* TlAlS$_2$O$_8$ (space group No. 166): DFT (r2SCAN) density 4.12 g/cm³, energy above competing phases 50 meV/atom, cohesive energy 4.67 eV/atom
* L12 Ni$_3$Ge, at 8 GPa: SevenNet-0 (machine-learned potential) (remark: without LO-TO splitting) highest zone-center phonon frequency 256 cm⁻¹
* Mo$_3$S$_6$Br$_2$ (space group No. 38): r²SCAN+D4 net magnetic moment 0.0 μB per atom
* Ga$_3$PAs$_2$ (space group No. 25), +2% biaxial strain in the (100) plane: DFT (PBEsol) volume 22 Å³ per atom
* rock-salt TiN (space group Fm-3m), at 4.5 GPa: DFT (PBEsol) density of states within about 0.2 eV of the Fermi level 0.396 states/eV per atom, mean Fermi velocity 7.421 10⁵ m/s, Drude plasma energy (mean over directions) 8.012 eV, resistivity times mean free path, ρλ (mean over directions) 5.904 10⁻¹⁶ Ω m² [expt.: TiN (Fm-3m) at ambient pressure: plasma energy 7 eV]
* Al$_2$PdGd (space group No. 63): DFT (PBE) volume 19 Å³ per atom
* Ti4Ni3Pd (space group Amm2): DFT (r2SCAN) (remark: the magnetic order is undecided) largest atomic moment 0.22 μB, magnetisation 0.00 T, size of the spin polarisation at Fermi level 0.0 %, lead of parallel spins over the best other order -1 meV per magnetic atom
* AlNaC$_4$ (space group No. 134): DD-r²SCANH excess of the least direct gap over the band gap by DD-r2SCANH 0.49 eV
* SnAuNa$_2$ (space group No. 216): optB88-vdW volume 22 Å³ per atom
* FeCsF$_3$ (space group No. 15), double counting: following, kelvin: 600: PBEsol+DMFT at 600 K magnetic ions' share of the states at the poorer edge of the gap by DMFT, taken as 0 if there is no gap or a wide band sets it 91 %
* TlTe (space group No. 194): r²SCAN+rVV10 density 7.48 g/cm³, energy above competing phases 69 meV/atom, cohesive energy 2.64 eV/atom [expt.: TlTe (tetragonal, I4/mcm): density 8.42 g/cm³]
* ReNb$_3$Cs$_2$O$_{12}$ (space group No. 160): DFT (r2SCAN) density 5.33 g/cm³, energy above competing phases 16 meV/atom, cohesive energy 6.04 eV/atom
* Th3Sb4 (space group I-43d): PBEsol, Reuss's bound at 300 K Reuss bulk modulus at 300 K by PBEsol 83.9 GPa
* FeBrF (space group C2/m): r²SCAN+rVV10 largest atomic moment 3.39 μB, magnetisation 0.00 T, lead of parallel spins over the best other order -3 meV per magnetic atom
* Mn$_2$LiH$_4$ (space group No. 227): DFT (r2SCAN) density 3.70 g/cm³, cohesive energy 2.62 eV/atom, states at Fermi level 0.267 per eV per atom
* ScBi$_3$O$_6$ (space group No. 148): DFT (r2SCAN) static dielectric constant 30
* Cs2PoI6 (space group Fm-3m), gap: HSE06, wavelength: 589, thickness: 500: an independent-particle absorption spectrum with spin-orbit coupling (PBE, with HSE06's shift) spread of the onset of absorption between polarisations with spin-orbit coupling 0.00 eV, birefringence at 589 nm with spin-orbit coupling 0.000
* RhCrTe$_2$ (space group No. 164): DFT (r2SCAN) largest atomic moment 3.72 μB, magnetisation 0.00 T, size of the spin polarisation at Fermi level 0.0 %, lead of parallel spins over the best other order -16 meV per magnetic atom
* TiPb$_2$O$_6$ (space group No. 136): DFT (r2SCAN) net magnetic moment 0.0 μB per atom
* HfNI (space group P21/m), orbitals: Hf I N: r²SCAN+D4 exfoliation energy 10.1 meV/Å², share of Hf s at the top of a free layer's filled states 0.0 %, share of Hf d at the top of a free layer's filled states 2 %, share of I s at the top of a free layer's filled states 0.0 %, share of I p at the top of a free layer's filled states 83 %, share of N s at the top of a free layer's filled states 0.0 %
* RaPoO$_3$ (space group No. 160): r²SCAN+rVV10 volume 18 Å³ per atom
* BaKAs (space group No. 129): r²SCAN+rVV10 net magnetic moment 0.0 μB per atom
* MoNb$_2$Ge (space group No. 131): DFT (r2SCAN) volume 16 Å³ per atom
* KPt2P (space group P4/nmm), (001) surface: DFT (r2SCAN) surface energy 0.4 J/m²